Computed values

HSE06 predicts that LuCuS2 [P3m1] has a theoretical least direct gap of 3.14 eV and a theoretical band gap with spin-orbit coupling of 2.40 eV.
HSE06 predicts that BaN$_8$SrV$_4$ [P$\bar{3}$1m, No. 162] has a theoretical least direct gap of 2.37 eV and a theoretical band gap with spin-orbit coupling of 2.27 eV.
HSE06 gives CuF$_6$Fr$_2$K [Fm$\bar{3}$m, No. 225] a theoretical least direct gap of 4.26 eV and a theoretical band gap with spin-orbit coupling of 4.23 eV.
HSE06 predicts that ZnGa2Te4 [P-42m] has a theoretical least direct gap of 1.41 eV, a theoretical band gap with spin-orbit coupling of 1.08 eV and a theoretical least direct gap with spin-orbit coupling of 1.13 eV. In experiments on ZnGa2Te4 (defect chalcopyrite (uncertain)), the band gap is 1.35 eV (298 K). In experiments on ZnGa2Te4 (defect chalcopyrite, I-4), the band gap is 1.35 eV (298 K).
HSE06 predicts that AtNZr [Pmmn, No. 59] has a theoretical least direct gap of 1.55 eV, a theoretical band gap with spin-orbit coupling of 0.95 eV and a theoretical least direct gap with spin-orbit coupling of 0.95 eV.
HSE06 predicts that S$_6$V$_5$ [P$\bar{3}$1c, No. 163] has a theoretical least direct gap of 0.72 eV.
HSE06 predicts that C$_8$H$_7$NO$_2$ [P2$_1$, No. 4] has a theoretical least direct gap of 3.57 eV and a theoretical band gap with spin-orbit coupling of 3.51 eV.
HSE06 predicts that Sr3SnI2 [C2/c] has a theoretical least direct gap of 0.78 eV.
GW (G0W0@r2SCAN) gives AgRb$_2$S$_4$V [Fddd, No. 70] a theoretical least direct gap of 2.89 eV, a quasiparticle weight at valence top of 0.74, a quasiparticle weight at conduction bottom of 0.70, a theoretical band gap with spin-orbit coupling of 2.80 eV and a theoretical least direct gap with spin-orbit coupling of 2.89 eV.
HSE06 predicts that Ba$_3$Cu$_2$O$_{10}$PtY$_2$ [C2/m, No. 12] has a theoretical least direct gap of 3.55 eV and a theoretical band gap with spin-orbit coupling of 3.45 eV.
GW (G0W0@r2SCAN) gives zinc hexafluorostannate [R$\bar{3}$, No. 148] a theoretical least direct gap of 8.42 eV, a quasiparticle weight at valence top of 0.81, a quasiparticle weight at conduction bottom of 0.87, a theoretical band gap with spin-orbit coupling of 8.41 eV and a theoretical least direct gap with spin-orbit coupling of 8.41 eV.
r2SCAN+U predicts that Li$_{12}$Mn$_2$O$_9$ [P1, No. 1] has a theoretical least direct gap of 1.23 eV.
HSE06 predicts that low-temperature tetragonal NiO$_4$Pr$_2$ (remark: 4f levels left out) has a theoretical least direct gap of 3.80 eV.
HSE06 predicts that BaLa4Cu5O12 [P4/m] has a theoretical least direct gap of 3.08 eV.
r2SCAN predicts that F$_5$OPRb$_2$ [I4mm, No. 107] has a theoretical least direct gap of 5.58 eV.
r2SCAN predicts that Ba$_2$FP [Pnma, No. 62] has a theoretical least direct gap of 1.61 eV.
r2SCAN gives BaCa2Zr2O7 [Imm2] a theoretical least direct gap of 4.07 eV.
r2SCAN+rVV10 gives BiErK$_2$Se$_4$ [P2/m, No. 10] (remark: 4f levels left out) a theoretical least direct gap of 2.28 eV.
HSE06 predicts that CsH$_3$Ni [P6$_3$/mmc, No. 194] has a theoretical least direct gap of 3.02 eV.
HSE06 gives CaHfNa$_2$Se$_4$ [P2/m, No. 10] a theoretical least direct gap of 1.66 eV, a theoretical band gap with spin-orbit coupling of 1.58 eV and a theoretical least direct gap with spin-orbit coupling of 1.58 eV.
HSE06 predicts that HfLi$_3$S$_8$Sc$_3$ [R$\bar{3}$m, No. 166] has a theoretical least direct gap of 2.32 eV, a theoretical band gap with spin-orbit coupling of 2.26 eV and a theoretical least direct gap with spin-orbit coupling of 2.26 eV.
HSE06 gives thortveitite-type zinc pyrovanadate a theoretical least direct gap of 3.80 eV.
HSE06 predicts that C10H12FeN6O2PdS4 [P-1] has a theoretical least direct gap of 1.39 eV.
HSE06 predicts that diytterbium trisulfide [R$\bar{3}$c, No. 167] has a theoretical least direct gap of 2.14 eV.